Formula & Space group & Theory & Remark & Net moment per formula unit [μB] \\
\hline
tetragonal Ti$_{2}$Ge$_{2}$SbTe & P4/nmm, tetragonal & r2SCAN & - & 0.00 \\
orthorhombic SrAg$_{3}$GaSe$_{4}$ & Pca2$_{1}$, orthorhombic & r2SCAN & - & 0.00 \\
trigonal LiTlCrF$_{6}$ & P-3, trigonal & r2SCAN & - & 0.00 \\
orthorhombic Nb$_{3}$GaB$_{4}$ & Pmmm, orthorhombic & r2SCAN & - & 0.00 \\
Sr4CaO5 & R-3m & r2SCAN+rVV10 & - & 0.00 \\
rhombohedral Sc$_{2}$SnP & R-3m, rhombohedral & r2SCAN & - & 0.00 \\
rhombohedral Fe$_{4}$Al$_{3}$CrO$_{12}$ & R3, rhombohedral & r2SCAN+U & - & 3.0 \\
hexagonal Y$_{3}$NiPd$_{2}$Tl$_{3}$ & P-62m, hexagonal & r2SCAN & - & 0.00 \\
pyrochlore Sn$_{2}$Ta$_{2}$O$_{7}$ & - & r2SCAN & - & 0.00 \\
rhombohedral NiV$_{15}$Si$_{8}$O$_{56}$ & R3, rhombohedral & r2SCAN & the magnetic order is undecided & 5.00 \\
TlBa3InO5Cl2 & I4mm & r2SCAN & - & 0.00 \\
triclinic Li$_{4}$TeO$_{5}$ & P-1, triclinic & r2SCANh & - & 0.00 \\
triclinic GdLuY$_{2}$RuBr$_{5}$ & P1, triclinic & r2SCAN & the magnetic order is undecided & 7.79 \\
MgCr2O4 & Cmcm & PBE+U & in its own antiferromagnetic order & 0.00 \\
ScNi5 & P6/mmm & PBE & - & 1.52 \\
Sn2Mn3S3Se2 & R3m & TASK & another spin order may be lower & 14.32 \\